Computed values

compound, theory, valence-band offset (film minus the substrate) [eV], conduction-band offset (film minus the substrate) [eV]
Ba₂HfS₄ (001) [I4/mmm] deposited on CsHgF₃ (100) [Pm-3m], r2SCAN+rVV10 with HSE06 band edges, 0.66, -0.05